Simulation summary

## two-layer pseudowollastonite (CaSiO3) in C2/c
DFT-r2SCAN results
lowest zone-center optical phonon frequency (negative if imaginary): 77.07 cm⁻¹
mean high-frequency relative permittivity: 2.717
long-wavelength refractive index n∞ averaged over polarisation directions: 1.648
experiment: refractive index = 1.615 (α, pseudowollastonite)

## KInSe2 in I-4m2
DFT-PBEsol results
lowest zone-center optical phonon frequency (negative if imaginary): 62.82 cm⁻¹

## Zr5Te in Cmmm, at p = 8 GPa
DFT-PBEsol results
lowest zone-center optical phonon frequency (negative if imaginary): 29.53 cm⁻¹

## WAl in P4/nmm
DFT-PBEsol results
lowest zone-center optical phonon frequency (negative if imaginary): 150.5 cm⁻¹